First-principles data

Pb<sub>2</sub>Rh<sub>3</sub>Se<sub>2</sub> in R-3m, no. 166 by DFT (r2SCAN) -> N_4d(E<sub>F</sub>) of Rh in states/(eV·Rh atom) 0.59, N_6s(E<sub>F</sub>) of Pb in states/(eV·Pb atom) 0.15, N_6p(E<sub>F</sub>) of Pb in states/(eV·Pb atom) 0.10, N_4p(E<sub>F</sub>) of Se in states/(eV·Se atom) 0.24
AlCr<sub>4</sub>B<sub>6</sub> MAB phase by DFT (r2SCAN) -> N_3d(E<sub>F</sub>) of Cr in states/(eV·Cr atom) 0.62, N_3p(E<sub>F</sub>) of Al in states/(eV·Al atom) 0.045, N_2p(E<sub>F</sub>) of B in states/(eV·B atom) 0.063
AlTaRu<sub>2</sub> in P4/mmm, no. 123 by DFT (r2SCAN) -> N_4d(E<sub>F</sub>) of Ru in states/(eV·Ru atom) 0.068, N_5d(E<sub>F</sub>) of Ta in states/(eV·Ta atom) 0.093, N_3p(E<sub>F</sub>) of Al in states/(eV·Al atom) 0.017
Y4Nb2Al3C3 in C2/c by DFT (r2SCAN) -> N_4d(E<sub>F</sub>) of Y in states/(eV·Y atom) 0.44, N_4d(E<sub>F</sub>) of Nb in states/(eV·Nb atom) 0.57, N_3p(E<sub>F</sub>) of Al in states/(eV·Al atom) 0.26, N_2p(E<sub>F</sub>) of C in states/(eV·C atom) 0.11